When Al2CoNi in No. 123 is calculated with PBEsol, the volume of the conventional unit cell is 46.01 Å³, the number of atoms in the cell is 4 and the volume per atom is 11.50 Å³.
When AcLuTe3 in No. 63 is calculated with r²SCAN+rVV10, the conventional cell volume (20 atoms) is 679.3 Å³.
When Rh3InGaS2 in No. 166 is calculated with mBEEF, the volume of the conventional unit cell (hexagonal axes, 21 atoms) is 352.0 Å³ and the volume per atom is 16.76 Å³.
When InGaZnO4 in No. 160 is calculated with SevenNet-0 (machine-learned potential), the unit-cell volume (hexagonal axes, 21 atoms) is 255.3 Å³.
We ran r²SCAN+rVV10 on Cs3Y2ScSe6 in No. 12 and found that its volume of the conventional unit cell is 741.4 Å³ and its number of atoms in the cell is 24.
When Cu2HgSnTe4 in I-42m is calculated with PBEsol, the unit cell volume (Z = 2) is 472.5 Å³ and the volume per atom is 29.53 Å³.
When AsFeO3 in No. 160 is calculated with PBE, the unit cell volume (hexagonal axes) is 201.1 Å³ and the number of atoms in the cell is 15.
We ran r²SCAN+rVV10 on NbS2Cl2 in No. 15 and found that its unit cell volume is 887.2 Å³ and its number of atoms in the cell is 40.
We ran r²SCAN on tetragonal ZrOS and found that its unit cell volume (Z = 2) is 82.68 Å³.
We ran PBEsol on MnCu2Ga in No. 216 and found that its unit cell volume is 198.7 Å³ and its number of formula units Z is 4.
We ran r²SCAN+rVV10 on C10H10Cu3N4O12 in No. 14 and found that its volume of the conventional unit cell (78 atoms) is 708.2 Å³.
When HfGe2NbO8 in No. 21 is calculated with MACE-MPA-0 (machine-learned potential), the unit cell volume is 306.5 Å³ and the number of atoms in the cell is 24.